| Compound | Space group | System | Functional | Remark | Surface energy [J m⁻²] |
|---|---|---|---|---|---|
| HfTiPd6 | P63/mmc | (10-10) surface | r2SCAN | - | 1.94 |
| Ga2MoNb2 | P4/mbm | (100) facet, slab thickness = 6.7 Å | optB88-vdW | doubtful: it includes the strain energy of another functional's geometry | 2.35 |
| Cr2SiO5 | P-1 | (101) facet | r2SCAN | - | 1.72 |
| Zr4Si7 | P-4m2 | (111) facet | r2SCAN | - | 1.71 |
| NbTiHgLiO6 | Pc | (010) facet | r2SCAN | - | 0.74 |
| BeCHF2 | P-3m1 | (0001) facet | r2SCAN+rVV10 | - | 0.07 |
| AlRhCa | Pnma | (102) facet | r2SCAN | - | 1.05 |
| Ti4BN2 | Cmcm | (131) facet | r2SCAN | - | 2.41 |
| Rh8Cu | I4/mmm | (110) surface, 11.3 Å film | BLYP | doubtful: it includes the strain energy of another functional's geometry | 1.71 |
| Al2GeO5 | Cmcm | (001) surface, 14.2 Å film | PBEsol+D3 | doubtful: it includes the strain energy of another functional's geometry | 1.78 |
| TiIr | Pm-3m | (110) surface, ending in TiIr over TiIr | r2SCAN | - | 1.52 |
| ZrIr4Sn6 | I-42m | (001) surface, 9.6 Å film | PBEsol | - | 1.11 |